DFT results

1. dimagnesium carbide (#225), V_{C}: DD-RSH-CAM (remark: further charges may be stable) E(+2/+1) - E_VBM 1.48 eV, E_CBM - E(+2/+1) 0.07 eV, E(+1/0) - E_VBM 1.53 eV, E_CBM - E(+1/0) 0.02 eV
2. molybdenite (molybdenum disulphide) (#194), V_{S}–F_{S} pair: HSE06 (remark: at or just beyond a band edge in HSE06) E(-1/-2) - E_VBM 1.44 eV, E_CBM - E(-1/-2) 0.00 eV